Computed values

Calculations on V4Cr3Fe (P4/mmm) with r2SCAN yield a formation energy from the elements of -0.04 eV/atom.

With PBEsol, we obtain for Ba2SnTiO6 (P4/mmm) (started as P4/mmm) a formation energy from the elements of -2.76 eV/atom.

With AM05, we obtain for K4Ca4Bi3As (I4mm) (remark: doubtful: it includes the strain energy of another functional's geometry) a formation energy from the elements of -0.77 eV/atom.

With PBEsol, we obtain for CsHTe (P21/m) a formation energy from the elements of -0.54 eV/atom.

With PET-OMat-S (machine-learned potential), we obtain for rhombohedral CoCu2W (#166) a formation energy from the elements of 0.34 eV/atom.

Calculations on Ca3SrTa2O9 (P63/m) with r2SCAN+D3(BJ) yield a formation energy from the elements of -3.32 eV/atom.

With r2SCAN, we obtain for tetragonal HgPd6Th (#123) a formation energy from the elements of -0.61 eV/atom.

Calculations on cubic AlH6LiTl2 (#225) with RPA@r2SCAN yield a formation energy from the elements of 0.02 eV/atom.

Calculations on orthorhombic Ge2SSe2Sn2Te (#25) with r2SCAN yield a formation energy from the elements of -0.21 eV/atom.

Calculations on monoclinic Mg2S4Sn (#10) with r2SCAN+rVV10 yield a formation energy from the elements of -1.15 eV/atom.

With PBEsol, we obtain for tetragonal GaHf4Si (#97) a formation energy from the elements of -0.62 eV/atom.

Calculations on orthorhombic CoGaGe (#62) with MACE-MPA-0 (machine-learned potential) yield a formation energy from the elements of -0.21 eV/atom.

With r2SCAN, we obtain for Ti4C3As (P63/mmc) a formation energy from the elements of -1.00 eV/atom.

Calculations on tetragonal Na2NbO4Tl (#121) with GAM yield a formation energy from the elements of -1.81 eV/atom.

With r2SCAN, we obtain for tetragonal Nb4Pt5Sn5 (#82) a formation energy from the elements of -0.61 eV/atom.

With optB88-vdW, we obtain for orthorhombic C2CuLa (#63) (remark: doubtful: it includes the strain energy of another functional's geometry) a formation energy from the elements of -0.02 eV/atom.

Calculations on Cs2Sb2OTe3 (P1) with PBEsol yield a formation energy from the elements of -0.71 eV/atom.

Calculations on tetragonal CaTiO3 (I4/mcm) with r2SCAN yield a formation energy from the elements of -3.43 eV/atom. Measurements on CaTiO3 (Pnma) find a formation enthalpy of -1660.6 kJ/mol (298 K).

With PBEsol, we obtain for trigonal Al2In4N3Sb3 (#156) a formation energy from the elements of 0.16 eV/atom.

With SOGGA, we obtain for trigonal Ag2CoCu (#156) (remark: doubtful: it includes the strain energy of another functional's geometry) a formation energy from the elements of 0.21 eV/atom.

Calculations on monoclinic H6O6Te (#14) with r2SCAN+rVV10 yield a formation energy from the elements of -1.07 eV/atom. In the lab, H6O6Te (P21/c) shows a formation enthalpy of -1299 kJ/mol, or -1.036 eV/atom (298 K).

With r2SCAN, we obtain for skutterudite Ir2Sn3Te3 a formation energy from the elements of -0.45 eV/atom.

With r2SCAN+rVV10, we obtain for monoclinic Ca3CeNa2Se6 (#12) a formation energy from the elements of -1.99 eV/atom.

With HSE06, we obtain for hexagonal AsLaZn (#194) a formation energy from the elements of -0.97 eV/atom.

Calculations on Mo2RhNi (Pmmn) with PBEsol yield a formation energy from the elements of -0.13 eV/atom.

Calculations on Ra2FeNpO6 (I4/mmm) with r2SCAN+U yield a formation energy from the elements of -2.95 eV/atom.

Calculations on Ti2Pd3Au (P4mm) with r2SCAN yield a formation energy from the elements of -0.65 eV/atom.

Calculations on hexagonal C2SSbZr4 (#187) with r2SCAN yield a formation energy from the elements of -1.27 eV/atom.

With r2SCAN, we obtain for monoclinic Hf2NiPdSi4 (#6) a formation energy from the elements of -0.40 eV/atom.

Calculations on tetragonal GaRh4Si3Y2 (#115) with r2SCAN yield a formation energy from the elements of -1.08 eV/atom.

With r2SCAN, we obtain for triclinic GaS2 (#2) (remark: doubtful: it includes the strain energy of another functional's geometry) a formation energy from the elements of -0.58 eV/atom.

With PBEsol, we obtain for 413 MAX phase AlN3Ti4 a formation energy from the elements of -1.63 eV/atom.